DFT results

According to r2SCAN meta-GGA, BaMg4B5 (#123) has a net magnetic moment of 0.00 μB/formula unit.